DFT results

[DFT (r2SCAN)] Ti₂MoSi₂ in P4/mbm: real part of the relative permittivity at 633 nm = 6.4, imaginary part of the dielectric function at 633 nm = 21
[DFT (r2SCAN)] Mg8Pt2Ag in C2/m: real part of the relative permittivity at 633 nm = -21, imaginary part of the dielectric function at 633 nm = 15
[DFT (r2SCAN)] Ti₂GeSi in P2₁/m: real part of the relative permittivity at 633 nm = 0.99, imaginary part of the dielectric function at 633 nm = 19
[DFT (r2SCAN)] Sc₂ZnAl₅ in Pbam: real part of the relative permittivity at 633 nm = 9.4, imaginary part of the dielectric function at 633 nm = 31
[DFT (r2SCAN)] VNi₂Pt in I4̄m2: real part of the relative permittivity at 633 nm = 13, imaginary part of the dielectric function at 633 nm = 49
[DFT (r2SCAN)] Ca₃Mg₇Sn₄ in C2/m: real part of the relative permittivity at 633 nm = 6.6, imaginary part of the dielectric function at 633 nm = 25
[r2SCAN+rVV10] CaInBi₄ in Cmcm: real part of the relative permittivity at 633 nm = -20, imaginary part of the dielectric function at 633 nm = 14
[DFT (r2SCAN)] MgAu₃Ga in Pmmn: real part of the relative permittivity at 633 nm = -11, imaginary part of the dielectric function at 633 nm = 17
[DFT (r2SCAN)] TiMnIrZn in F4̄3m: real part of the relative permittivity at 633 nm = 6.4, imaginary part of the dielectric function at 633 nm = 16
[DFT (r2SCAN)] YbPdSn₂ in Cmcm: real part of the relative permittivity at 633 nm = 0.09, imaginary part of the dielectric function at 633 nm = 18
[DFT (r2SCAN)] Rh₃Se₈ in R3̄: real part of the relative permittivity at 633 nm = 15, imaginary part of the dielectric function at 633 nm = 17
[DFT (r2SCAN)] AgPdO₂ in Pmmm: real part of the relative permittivity at 633 nm = 1.3, imaginary part of the dielectric function at 633 nm = 5.5